Computed values

[r2SCAN meta-GGA] Ti4Pd4Zn in I4/mmm: absorptive part ε2 of the interband dielectric function averaged from 800 to 2500 nm = 44
[r2SCAN meta-GGA] ErNiB4 in Pbam: absorptive part ε2 of the interband dielectric function averaged from 800 to 2500 nm = 27
[r2SCAN meta-GGA] Y3Rh2Sn3 in Cmcm: absorptive part ε2 of the interband dielectric function averaged from 800 to 2500 nm = 28
[r2SCAN meta-GGA] MnCoB2 in Amm2: absorptive part ε2 of the interband dielectric function averaged from 800 to 2500 nm = 26